DFT results

DFT-PBE run on WGe (P-6m2) finished: unit cell volume = 32.25 Å³, number of formula units Z = 1
DFT-PBEsol run on ferroelectric lithium tantalate (R3c, rhombohedral) finished: volume of the conventional unit cell (hexagonal axes, Z = 6) = 315.0 Å³
DFT-PBEsol run on AlB2-type magnesium diboride (P6/mmm, hexagonal) finished: unit cell volume = 28.44 Å³, number of atoms in the cell = 3, volume per atom = 9.480 Å³
DFT-r2SCAN run on Bi3BaO4SeI (Pmn2_1, orthorhombic) finished: unit-cell volume (Z = 2) = 457.2 Å³, volume per atom = 22.86 Å³
DFT-r2SCAN run on epsilon-hafnium dihydride (I4/mmm, tetragonal) finished: unit cell volume = 51.72 Å³, number of formula units Z = 2
DFT-r2SCAN run on defect chalcopyrite zinc thiogallate (I-4, tetragonal) finished: unit cell volume (14 atoms) = 293.3 Å³
revTPSS run on B2 GaRu (Pm-3m, cubic) finished: volume of the unit cell = 26.69 Å³, number of formula units Z = 1, volume per atom = 13.35 Å³
DFT-r2SCAN run on GaTcSi (I4mm, tetragonal) finished: conventional cell volume = 81.00 Å³, number of atoms in the cell = 6
SevenNet-l3i5+D3(BJ) (machine-learned potential) run on GaInO3 (R-3, rhombohedral) finished: volume of the conventional unit cell (hexagonal axes) = 342.3 Å³, number of formula units Z = 6, volume per atom = 11.41 Å³
DFT-HSE06 run on Y2C3N6 (C2/m, monoclinic) finished: unit cell volume (Z = 2) = 280.0 Å³, volume per atom = 12.73 Å³
PW91 run on Zn4Te3S (P1) finished: conventional cell volume = 221.1 Å³, number of atoms in the cell = 8, volume per atom = 27.63 Å³
r2SCAN+rVV10 run on NbBiO3 (P-1, triclinic) finished: cell volume (Z = 16) = 1273 Å³